Computed values

## orthorhombic La2ZnO4 (Pnma, no. 62)
r2SCAN (on a learned potential's structures, which DFT didn't relax again where its forces were small, with any size correction from that potential's own relaxations) results
interstitial H migration barrier along the lowest-energy path: 0.373 eV